Formula, Symmetry, Theory, Result
CaCu5-type LaCu₅, -, PET-OMat-S (machine-learned potential), volume of the unit cell 95.26 Å³; number of atoms in the cell 6; volume per atom 15.88 Å³
hcp Li, P63/mmc, DFT (PBE), volume of the unit cell (2 atoms) 39.50 Å³; volume per atom 19.75 Å³
HfZrC2, P3m1, DFT (PBEsol), volume of the unit cell 199.5 Å³; number of formula units Z 4
PdIn₁₄Ge₆S₂₈, P1, r2SCANh, unit cell volume 1145 Å³; number of formula units Z 1; volume per atom 23.36 Å³
Mg₂TaAlB₈, P6/mmm, SevenNet-l3i5 (machine-learned potential), unit cell volume (Z = 1) 110.3 Å³
Am(NO3)(SO4)·3H2O, P21/m, r2SCAN+rVV10, volume of the conventional unit cell 374.7 Å³; number of formula units Z 2
BiGa₇(BF₄)₈, I-42m, DFT (r2SCAN), cell volume 1538 Å³; number of atoms in the cell 96
Ca2ZrSnO6, Pmm2, SevenNet-l3i5 (machine-learned potential), cell volume 142.1 Å³; number of formula units Z 1
CePt₂Au₃, Imm2, DFT (r2SCAN), unit cell volume (12 atoms) 229.9 Å³; volume per atom 19.16 Å³
4H-zinc sulfide, P6₃mc, MACE-MPA-0 (machine-learned potential), unit-cell volume (Z = 4) 161.9 Å³
TaAu₃Ni, C2/c, DFT (r2SCAN), unit-cell volume (20 atoms) 321.0 Å³
Sn₂SSe, R-3m, MACE-MPA-0 (machine-learned potential), volume of the unit cell (hexagonal axes) 317.3 Å³; number of formula units Z 3
Ag2PdO2, Immm, rev-vdW-DF2, volume of the conventional unit cell 137.2 Å³; number of formula units Z 2
1T-titanium ditelluride, P-3m1, optB88-vdW, unit cell volume 84.62 Å³; number of formula units Z 1
TiNbRu2, Fm-3m, DFT (r2SCAN), unit cell volume (Z = 4) 241.8 Å³
HfMoSi, Pnma, DFT (PBEsol), conventional cell volume (Z = 4) 194.1 Å³